1. ordered Sn₀.₁₂₅Si₀.₈₇₅ in P4̄3m: PET-OMat-S (machine-learned potential) unit cell volume (8 atoms) 176.3 Å³, volume per atom 22.04 Å³
2. Sr₂MgB₂O₆ in C2/m: DFT (PBEsol) unit cell volume 246.2 Å³, number of atoms in the cell 22
3. Pd₄Ni₅ in I4/mmm: MEAM (force field) unit cell volume 231.0 Å³, number of atoms in the cell 18
4. Ca6Si2NF in Fm-3m: r2SCAN+SOC unit cell volume 863.7 Å³, number of formula units Z 4
5. MoNi₂Cu in I4/mmm: r2SCAN meta-GGA unit cell volume (8 atoms) 95.60 Å³
6. Li₂CdF₄ in P2₁/c: r2SCAN meta-GGA unit cell volume (Z = 2) 179.6 Å³
7. SrPt₂B₂C in I4/mmm: r2SCAN meta-GGA unit cell volume (12 atoms) 161.4 Å³
8. ordered Mg₀.₄Cd₀.₂Zn₀.₄Te in I4̄m2: r2SCAN meta-GGA unit cell volume 637.7 Å³, number of atoms in the cell 20